Calculated properties

At the GFN1-xTB (tight binding) level, In₂Ga₃AlN₆ (space group Cm) shows a unit-cell volume of 338.4 Å³ and a number of atoms in the cell of 24.
At the PET-OMAD-S+D3(BJ) (machine-learned potential) level, Sr5Se4Te (space group I4/m) shows a unit-cell volume of 593.7 Å³ and a number of formula units Z of 2.
At the r²SCAN+rVV10 level, MnRhAsO (space group P4/nmm) shows a unit-cell volume of 137.2 Å³ and a number of formula units Z of 2.
At the MACE-MPA-0 (machine-learned potential) level, Ti2Zr2N3 (space group C2/m) shows a unit-cell volume (14 atoms) of 171.8 Å³ and a volume per atom of 12.27 Å³.
According to PET-OMat-S (machine-learned potential), Ni₁₂In₂AlGa (space group I4/mmm) has a unit-cell volume of 389.4 Å³, a number of formula units Z of 2 and a volume per atom of 12.17 Å³.
According to DFT (PBEsol), AgZn₂InSe₄ (space group Pm) has a unit-cell volume (Z = 1) of 198.6 Å³.
At the r2SCAN meta-GGA level, BaScGeH (space group P6̄m2) shows a unit-cell volume (Z = 1) of 92.15 Å³ and a volume per atom of 23.04 Å³.
At the MACE-MPA-0+D3(BJ) (machine-learned potential) level, rock-salt CsBr (space group Fm3̄m) shows a unit-cell volume (Z = 4) of 375.8 Å³.
At the SevenNet-0 (machine-learned potential) level, Ga₂PSb (space group R3m) shows a unit-cell volume (hexagonal axes) of 298.2 Å³ and a number of atoms in the cell of 12.
At the DFT-LDA level, rutile-type IrO₂ shows a unit-cell volume (Z = 2) of 61.41 Å³ and a volume per atom of 10.23 Å³.
According to r2SCAN meta-GGA, rock-salt HfN has a unit-cell volume of 92.69 Å³ and a number of atoms in the cell of 8.
According to r2SCAN meta-GGA, LiCd₂InSe₄ (space group I4̄2m) has a unit-cell volume (Z = 2) of 441.3 Å³ and a volume per atom of 27.58 Å³.
According to DFT (PBE), MgZnO₂ (space group R3m) has a unit-cell volume (hexagonal axes) of 147.3 Å³ and a number of formula units Z of 3.
According to r2SCAN meta-GGA, Sc6As2PSe3 (space group C2/m) has a unit-cell volume (Z = 2) of 481.5 Å³.
According to PET-OMat-S (machine-learned potential), K₂CuClBr₂ (space group P3m1) has a unit-cell volume (6 atoms) of 172.3 Å³.
At the r2SCAN meta-GGA level, SrCuGe (space group I4₁md) shows a unit-cell volume (12 atoms) of 274.9 Å³.
At the r²SCAN+D4 level, RbO₃Cl (space group R3m) shows a unit-cell volume (hexagonal axes, Z = 3) of 254.3 Å³.
At the r²SCAN+rVV10 level, La2SbTe (space group R-3m) shows a unit-cell volume (hexagonal axes, Z = 3) of 411.7 Å³.
According to PBE+D3(BJ), R-Nb₂O₅ has a unit-cell volume (14 atoms) of 197.1 Å³.
At the r²SCAN+rVV10 level, K4SiSe4 (space group P42/nmc) shows a unit-cell volume (Z = 2) of 563.8 Å³.
According to DFT (PBEsol), WMo₁₀ (space group C2/m) has a unit-cell volume (Z = 2) of 337.9 Å³.
According to r2SCAN meta-GGA, Nb₃C₂N (space group P6₃/mcm) has a unit-cell volume (Z = 2) of 132.0 Å³.
At the PET-OMat-S (machine-learned potential) level, PdCo₃ (space group Pmmm) shows a unit-cell volume of 48.49 Å³ and a number of atoms in the cell of 4.
At the r2SCAN meta-GGA level, Y₄Sb₃Te (space group Cmmm) shows a unit-cell volume (Z = 2) of 476.7 Å³.